{"formula": "Zn2In2S5", "sg": "R3m", "xc": "r2SCAN+D3", "unit cell volume (hexagonal axes) [Å³]": 587.0, "number of atoms in the cell": 27}
{"formula": "niobium arsenide", "sg": "I41md", "xc": "rVV10", "unit cell volume (8 atoms) [Å³]": 145.9, "volume per atom [Å³]": 18.24}
{"formula": "NaLaNiMoO6", "sg": "R3", "xc": "r2SCAN+U", "unit cell volume (hexagonal axes) [Å³]": 353.4, "number of atoms in the cell": 30}
{"formula": "TaTiGe", "sg": "Fmmm", "xc": "PBEsol", "unit cell volume [Å³]": 387.8, "number of formula units Z": 8}
{"formula": "Bi4Sc4Se8TeS3", "sg": "Pm", "xc": "rev-vdW-DF2", "unit cell volume [Å³]": 527.6, "number of atoms in the cell": 20}
{"formula": "Pt2Mo-type MoNi2", "sg": "Immm", "xc": "PET-OMAD-S (machine-learned potential)", "unit cell volume [Å³]": 71.37, "number of atoms in the cell": 6}
{"formula": "sodium cuprate(III)", "sg": "Cmcm", "xc": "r2SCAN", "unit cell volume (16 atoms) [Å³]": 206.2}
{"formula": "C12H30IKN6O6", "sg": "R-3", "xc": "r2SCAN+rVV10", "unit cell volume (hexagonal axes) [Å³]": 1546, "number of atoms in the cell": 168}
{"formula": "ordered MgS0.5Se0.5", "sg": "Pmn21", "xc": "PET-MAD-S 1.6 (machine-learned potential)", "unit cell volume [Å³]": 195.7, "number of atoms in the cell": 8, "volume per atom [Å³]": 24.47}
{"formula": "germanium", "sg": "P-6m2", "xc": "r2SCAN", "unit cell volume (18 atoms) [Å³]": 414.2}
{"formula": "Ti3C2Si MAX phase", "xc": "PBE", "unit cell volume [Å³]": 145.0, "number of atoms in the cell": 12, "volume per atom [Å³]": 12.08}
{"formula": "V3Fe2CoSn3", "sg": "P-62c", "xc": "PBE", "unit cell volume [Å³]": 281.2, "number of formula units Z": 2}
{"formula": "MoPb2", "sg": "P6222", "xc": "r2SCAN", "unit cell volume (Z = 3) [Å³]": 198.8}
{"formula": "GaAl5PAs5", "sg": "Cm", "xc": "r2SCAN", "unit cell volume [Å³]": 538.3, "number of formula units Z": 2}
{"formula": "Mo2AlC MAX phase", "sg": "P63/mmc", "xc": "PBE", "unit cell volume [Å³]": 106.9, "number of formula units Z": 2}
{"formula": "Ti2V2Cu", "sg": "Fmmm", "xc": "r2SCAN", "unit cell volume [Å³]": 286.9, "number of formula units Z": 4, "volume per atom [Å³]": 14.35}
{"formula": "HfPtAl", "sg": "P63/mmc", "xc": "r2SCAN", "unit cell volume (Z = 2) [Å³]": 102.2}
{"formula": "Nb4Pt", "sg": "R-3m", "xc": "PBEsol", "unit cell volume (hexagonal axes, Z = 3) [Å³]": 253.2}
{"formula": "NaLi2Rh3Te6", "sg": "R-3", "xc": "HSE06", "unit cell volume (hexagonal axes, 36 atoms) [Å³]": 833.4}
{"formula": "CuSnF6", "sg": "P-1", "xc": "r2SCAN+U", "unit cell volume [Å³]": 105.0, "number of formula units Z": 1}
{"formula": "Sr5Ca2Mg4O5N4", "sg": "R3m", "xc": "r2SCAN", "unit cell volume (hexagonal axes, 60 atoms) [Å³]": 904.2}
{"formula": "MgCd2SSe2", "sg": "Immm", "xc": "r2SCAN", "unit cell volume [Å³]": 256.4, "number of atoms in the cell": 12, "volume per atom [Å³]": 21.37}
{"formula": "C2H4N2O2", "sg": "P21/c", "xc": "CHGNet 0.3.0+D3(BJ) (machine-learned potential)", "unit cell volume (20 atoms) [Å³]": 182.6}
{"formula": "PmAg2Cd", "sg": "Fm-3m", "xc": "r2SCAN", "unit cell volume (16 atoms) [Å³]": 350.1, "volume per atom [Å³]": 21.88}